Sc₂GaAl₂N₅ (I4̄m2); r²SCAN; density 3.869 g/cm³; mean distance to the nearest neighbour 1.972 Å; lattice constant a 3.244 Å; lattice constant c 23.13 Å; mean distance from the Sc site to its 4 nearest neighbours 2.083 Å
LaPtAsO (P4/nmm); r²SCAN; formation energy -2.04 eV per atom